DFT results

We ran r2SCAN-L on CaNi2Si (space group P63/mmc, hexagonal) and found that its volume of the conventional unit cell is 134.0 Å³ and its number of atoms in the cell is 8. When LuBiO2Te (space group Cmcm, orthorhombic) is calculated with r2SCAN+D4, the cell volume V is 381.0 Å³ and the number of formula units Z is 4. We ran rev-vdW-DF2 on GaAlSb2 (space group P63mc, hexagonal) and found that its volume of the unit cell is 225.2 Å³ and its number of formula units Z is 2. We ran LDA on Cs2AlH4F (space group P4/mmm, tetragonal) and found that its unit cell volume is 143.6 Å³, its number of atoms in the cell is 8 and its volume per atom is 17.95 Å³. We ran LDA on Sn3C6Si (space group R3m, rhombohedral) and found that its volume of the conventional unit cell (hexagonal axes) is 385.4 Å³ and its number of atoms in the cell is 30. We ran PBEsol on Hf4CP4 (space group I4/mmm, tetragonal) and found that its unit cell volume (Z = 2) is 415.9 Å³. When Au6IBr3 (space group Cmcm, orthorhombic) is calculated with r2SCAN, the cell volume is 1160 Å³ and the number of formula units Z is 4. When Si7Ge (space group R3) is calculated with MACE-MPA-0 (machine-learned potential), the unit cell volume (hexagonal axes) is 449.9 Å³ and the number of formula units Z is 3. We ran EAM (force field) on PdAg3 (space group P63/mmc, hexagonal) and found that its cell volume V (8 atoms) is 131.6 Å³. We ran r2SCAN on NiPtO3 (space group R-3) (remark: not the ground state) and found that its cell volume V (hexagonal axes) is 314.9 Å³ and its number of formula units Z is 6. We ran PBE on CdCuSb (space group F-43m, cubic) and found that its volume of the conventional unit cell (12 atoms) is 260.7 Å³ and its volume per atom is 21.72 Å³. When Ba2AsVO6 (space group Amm2, orthorhombic) is calculated with MACE-MPA-0 (machine-learned potential), the unit cell volume is 350.6 Å³ and the number of atoms in the cell is 20. When Co3Fe (space group Pm-3m, cubic) is calculated with PBEsol, the unit-cell volume (4 atoms) is 42.55 Å³. We ran PBEsol on CuGa2AsS2 (space group I-4m2) and found that its unit cell volume (12 atoms) is 236.6 Å³. When K3NaCl4 (space group Cmmm, orthorhombic) is calculated with optB88-vdW, the conventional cell volume is 455.6 Å³, the number of formula units Z is 2 and the volume per atom is 28.48 Å³. When SnCdS2 (space group P4/mmm) is calculated with r2SCAN, the unit cell volume (Z = 1) is 89.16 Å³. We ran r2SCAN on CsNaPdO2 (space group C2/m, monoclinic) and found that its cell volume V (20 atoms) is 387.2 Å³. We ran r2SCAN on FeCoMn (space group Pnma, orthorhombic) and found that its unit cell volume is 120.1 Å³ and its number of formula units Z is 4. We ran r2SCAN on Y5Pd4In (space group P4/mmm, tetragonal) and found that its unit cell volume (Z = 1) is 224.1 Å³ and its volume per atom is 22.41 Å³. When KNaTeBr6 (space group P312) is calculated with r2SCAN+D3(BJ)-ATM, the volume of the unit cell (Z = 1) is 318.0 Å³. We ran LDA on PbSe (space group P63/mmc) and found that its unit cell volume is 111.2 Å³ and its number of atoms in the cell is 4. We ran PBEsol on Zr8Pt2CuNi (space group I4/mmm, tetragonal) and found that its unit cell volume is 454.6 Å³ and its number of formula units Z is 2. We ran r2SCAN+rVV10 on CrB-type NiB and found that its unit cell volume (8 atoms) is 62.80 Å³ and its volume per atom is 7.850 Å³. We ran PBEsol on Zr4TiC2Se (space group P-6m2, hexagonal) and found that its unit cell volume is 132.0 Å³, its number of atoms in the cell is 8 and its volume per atom is 16.50 Å³.